At the PBE+U level, Na2CuNiF6 in P4mm shows a magnetic moment of 0.00 μB/formula unit.
According to r²SCAN, Tc5ZnGa3Si6 in C2 has a magnetic moment per formula unit of 0.00 μB.
At the r2SCAN+rVV10 level, Ni2Hf2SeS3 in P3m1 shows a total magnetic moment of 0.00 μB per formula unit.
According to HSE, Ba5N2F4 in P3m1 has a total spin moment of 0.00 μB per formula unit.
According to r2SCAN+rVV10, Mn3In2Cl8 in C2/m has a net magnetic moment of 0.00 μB/formula unit.
At the r2SCAN+rVV10 level, squaric acid (C4H2O4) shows a total magnetic moment of 0.00 μB per formula unit.
At the r2SCAN+rVV10 level, CaGa2Si2As2 in P-3m1 shows a total spin moment of 0.00 μB per formula unit.
According to GGA-PBEsol, Ti2RuFeO6 in Cm (remark: another spin order may be lower) has a magnetic moment of 4.10 μB per formula unit.
According to r2SCAN+U+rVV10, NiSn(OH)6 in R3 has a net moment per formula unit of 0.00 μB.
According to r²SCAN, CrTa2S6 in C2/m (remark: the magnetic order is undecided) has a total spin moment of 2.56 μB/formula unit.
At the r²SCAN level, Ti5Al3 in I4/mmm shows a total spin moment of 0.00 μB per formula unit.
At the GGA-PBE level, La2Fe2In in P4/mbm shows a magnetic moment of 3.46 μB/formula unit.
At the HSE level, Ti2CuAl3 in R-3m shows a total spin moment of 1.95 μB per formula unit.
According to PBEsol+SOC, FeCu3 in P4/mmm has a total magnetic moment of 0.00 μB per formula unit.
At the r2SCAN+rVV10 level, La2OsGe2 in Cmcm shows a total magnetic moment per formula unit of 0.00 μB.
According to r2SCAN+rVV10, Mg6MoH12 in R-3 has a total magnetic moment of 0.00 μB per formula unit.
According to r2SCAN+U, KAgPuBr6 in P-31c has a total magnetic moment of 4.00 μB per formula unit.
At the r²SCAN level, BaDy2O4 in Pnma (remark: 4f moments left out) shows a net moment per formula unit of 0.00 μB.
According to r²SCAN, Mn13Co2 in C2/m (remark: doubtful; another spin order may be lower) has a magnetic moment of 19.00 μB/formula unit.
At the r2SCAN+U level, LiFe3O6 in R3 shows a net magnetic moment of 3.0 μB/formula unit.
At the r²SCAN level, LiMg6Rh2 in P4_2/mnm shows a total spin moment per formula unit of 0.00 μB.
According to r²SCAN, BaSmIr in P-42_1m (remark: 4f moments left out) has a magnetic moment of 0.00 μB per formula unit.
At the HSE level, HgCrF6 in R-3 (remark: other calculations of this phase find no net moment) shows a total magnetic moment of 2.0 μB per formula unit.
According to GGA-PBE, LaFe2Ge2 in I4/mmm has a net magnetic moment of 0.00 μB/formula unit.